First-principles data

1. tetragonal CsLiMgPo2 (I-4m2): r2SCAN+rVV10 unit-cell volume (Z = 2) 352.4 Å³
2. SrSiF6 (R-3m): DFT-HSE06 unit cell volume (hexagonal axes, 24 atoms) 286.1 Å³
3. orthorhombic SnO2 (Ama2): DFT-PBEsol volume of the conventional unit cell 535.7 Å³, number of atoms in the cell 24
4. hexagonal La6FeGe2 (P-62m): DFT-r2SCAN cell volume 259.5 Å³, number of atoms in the cell 9
5. CuIrAsO6 (P-31c): DFT-r2SCAN unit-cell volume 184.7 Å³, number of atoms in the cell 18
6. W3PN2 (P-62c): DFT-PBEsol cell volume V 139.7 Å³, number of formula units Z 2
7. rhombohedral FeVO3 (R-3): r2SCAN+U unit-cell volume (hexagonal axes, 30 atoms) 304.2 Å³, volume per atom 10.14 Å³
8. A15 Zr3Au: DFT-HSE06 unit cell volume (Z = 2) 166.7 Å³, volume per atom 20.84 Å³
9. rhombohedral Sc2ZnAl3 (R-3m): r2SCAN-L unit cell volume (hexagonal axes, 18 atoms) 312.3 Å³
10. cubic PtSi (P213): vdW-DF-cx cell volume V (8 atoms) 120.4 Å³
11. cubic Cs2NaLuF6 (Fm-3m): DFT-r2SCAN conventional cell volume 721.2 Å³, number of formula units Z 4
12. B2 ScAl (Pm-3m): DFT-PBE conventional cell volume (Z = 1) 38.58 Å³
13. orthorhombic Th3Fe (Pnma): DFT (LDA) conventional cell volume (16 atoms) 394.9 Å³
14. orthorhombic Pd2SiGe (Pmc21): DFT-PBEsol volume of the conventional unit cell 121.5 Å³, number of formula units Z 2, volume per atom 15.19 Å³
15. B2 ScPt (Pm-3m): DFT-PBEsol unit cell volume 34.64 Å³, number of atoms in the cell 2
16. orthorhombic InGaAlP3 (Imm2): MACE-MPA-0 (machine-learned potential) conventional cell volume (12 atoms) 271.8 Å³
17. triclinic Au2Cu13 (P-1): DFT-PBEsol volume of the conventional unit cell 182.5 Å³, number of atoms in the cell 15, volume per atom 12.17 Å³
18. tetragonal BaMgBiCl (P4/nmm): MACE-MPA-0 (machine-learned potential) cell volume V 296.6 Å³, number of atoms in the cell 8
19. hexagonal La2PdAs2 (P63/mmc): DFT-r2SCAN volume of the unit cell (10 atoms) 254.2 Å³
20. monoclinic TiTe3 (P21/m): HSE06+D3(BJ) cell volume 197.5 Å³, number of formula units Z 2
21. orthorhombic Ni2AgAl5 (Imm2): DFT-HSE06 conventional cell volume (16 atoms) 225.7 Å³
22. hexagonal Ti3V3BP2 (P-62m): DFT-r2SCAN unit cell volume 116.2 Å³, number of formula units Z 1
23. rhombohedral WMo (R3): PET-MAD-S 1.6 (machine-learned potential) cell volume V (hexagonal axes) 384.1 Å³, number of formula units Z 12
24. La8CoRh2Pd (P2/m): DFT-r2SCAN volume of the unit cell 385.4 Å³, number of formula units Z 1